{"formula": "Sr2Ni2GeN", "sg": "Immm", "xc": "r2SCAN + spin-orbit coupling", "orbital moment μL of Ni for spins parallel to the a axis [Bohr magnetons]": 0.024, "orbital moment μL of N for spins parallel to the a axis [Bohr magnetons]": 0.001, "μ_orb of Ni (spins ∥ b) [Bohr magnetons]": 0.028}
{"formula": "Zr2Co2Pt", "sg": "P4/mbm", "xc": "r2SCAN + spin-orbit coupling", "orbital moment per Co atom (M ∥ c) [Bohr magnetons]": 0.045, "orbital moment μL of Co for spins parallel to the a axis [Bohr magnetons]": 0.053}
{"formula": "super-tetragonal bismuth ferrite", "xc": "r2SCAN + spin-orbit coupling", "orbital moment per Fe atom (M ∥ c) [Bohr magnetons]": 0.012, "orbital moment μL of Fe for spins parallel to the a axis [Bohr magnetons]": 0.015}
{"formula": "Hf₂FeAu", "sg": "P4/mmm, tetragonal", "xc": "r2SCAN + spin-orbit coupling", "orbital moment per Fe atom (M ∥ c) [Bohr magnetons]": 0.056, "orbital moment μL of Fe for spins parallel to the a axis [Bohr magnetons]": 0.048}
{"formula": "FeGe₂ (iron digermanide)", "sg": "Fm3̄m, cubic", "xc": "r2SCAN + spin-orbit coupling", "orbital moment per Fe atom (M ∥ c) [Bohr magnetons]": 0.059, "orbital moment μL of Fe for spins parallel to the a axis [Bohr magnetons]": 0.056}
{"formula": "TaV₂Fe₃", "sg": "P4/mmm, tetragonal", "xc": "r2SCAN + spin-orbit coupling", "orbital moment per Ta atom (M ∥ c) [Bohr magnetons]": -0.005, "orbital moment per V atom (M ∥ c) [Bohr magnetons]": -0.018, "orbital moment μL of V for spins parallel to the a axis [Bohr magnetons]": -0.026}
{"formula": "L12 MnNi₃", "xc": "r2SCAN + spin-orbit coupling", "orbital moment μL of Mn for spins parallel to the a axis [Bohr magnetons]": 0.006, "orbital moment μL of Ni for spins parallel to the a axis [Bohr magnetons]": 0.034}
{"formula": "Mg3Co2Ga", "sg": "Fd-3m", "xc": "r2SCAN + spin-orbit coupling", "μ_orb of Co (spins ∥ [1 1̄ 1]) [Bohr magnetons]": 0.073, "μ_orb of Co (spins ∥ [110]) [Bohr magnetons]": 0.078}